Simulation summary

Al8RhY2 [P4/mmm, no. 123]
functional: DFT (r2SCAN)
unscreened Drude plasma frequency ħω_p: 4.75 eV
smallest eigenvalue of the unscreened plasma frequency tensor: 3.27 eV
lowest plasmon energy: 15.65 eV
solar-weighted absorptance of an optically thick sample: 42 %
VLT (10 nm film): 19 %
width of the hyperbolic region: 0.00 eV

LuAgSn [P63mc]
functional: DFT (r2SCAN)
unscreened Drude plasma frequency ħω_p: 2.23 eV
smallest eigenvalue of the unscreened plasma frequency tensor: 1.55 eV
lowest plasmon energy: 13.29 eV
solar-weighted absorptance of an optically thick sample: 50 %
VLT (10 nm film): 16 %
width of the hyperbolic region: 0.00 eV

SnRu2Ce2 [Cmmm, no. 65]
functional: DFT (r2SCAN)
unscreened Drude plasma frequency ħω_p: 2.95 eV
smallest eigenvalue of the unscreened plasma frequency tensor: 1.99 eV
lowest plasmon energy: 13.87 eV
solar-weighted absorptance of an optically thick sample: 41 %
VLT (10 nm film): 16 %
width of the hyperbolic region: 0.00 eV

C14 Os2Tb
functional: DFT (r2SCAN)
unscreened Drude plasma frequency ħω_p: 4.05 eV
smallest eigenvalue of the unscreened plasma frequency tensor: 3.89 eV
lowest plasmon energy: 8.72 eV
LSPR quality factor −ε′/ε″ (λ = 633 nm): 0.08
solar-weighted absorptance of an optically thick sample: 37 %
VLT (10 nm film): 16 %

Fe2Cr3Si2 [R3m, no. 160]
functional: DFT (r2SCAN)
unscreened Drude plasma frequency ħω_p: 2.31 eV
smallest eigenvalue of the unscreened plasma frequency tensor: 1.35 eV
lowest plasmon energy: 21.84 eV
solar-weighted absorptance of an optically thick sample: 44 %
VLT (10 nm film): 13 %
width of the hyperbolic region: 0.00 eV

MgScGe [P-62m, no. 189]
functional: DFT (r2SCAN)
unscreened Drude plasma frequency ħω_p: 1.64 eV
smallest eigenvalue of the unscreened plasma frequency tensor: 1.49 eV
lowest plasmon energy: 14.82 eV
solar-weighted absorptance of an optically thick sample: 52 %
VLT (10 nm film): 19 %
width of the hyperbolic region: 0.00 eV

Al4Au3AgSr2 [P-4m2, no. 115]
functional: DFT (r2SCAN)
unscreened Drude plasma frequency ħω_p: 4.77 eV
smallest eigenvalue of the unscreened plasma frequency tensor: 3.02 eV
lowest plasmon energy: 8.58 eV
LSPR quality factor −ε′/ε″ (λ = 633 nm): 0.67
solar-weighted absorptance of an optically thick sample: 30 %
VLT (10 nm film): 30 %

HfZrTa4 [F-43m]
functional: DFT (r2SCAN)
unscreened Drude plasma frequency ħω_p: 4.15 eV
lowest plasmon energy: 19.57 eV
solar-weighted absorptance of an optically thick sample: 39 %
VLT (10 nm film): 16 %
absorptive part ε_2 of the interband dielectric function averaged from 800 to 2500 nm: 31